DFT results

We ran r²SCAN+rVV10 on tetragonal Zn2GeTe4 (space group I-4, No. 82) and found that its calculated band gap is 0.55 eV.

We ran r²SCAN+rVV10 on (ZrO2)0.679(Ta2O5)0.191(Nb2O5)0.043(TiO2)0.086 glass (remark: a learned potential made the glass; this method failed its lab check; its conductivities tend to be low) and found that its Allen-Feldman thermal conductivity (600 K) is 1.06 W/(m K).

We ran r²SCAN+rVV10 on Au(110)/monolayer MoS2 and found that its unrelaxed work of separation is 0.773 J/m², its spacing is 2.466 Å, its work function of the contact is 5.032 eV and its change of vacuum level on adding the sheet is -0.319 eV.

When TmRhGa (space group Pnma) is calculated with r²SCAN, the volume is 18.1 Å³/atom.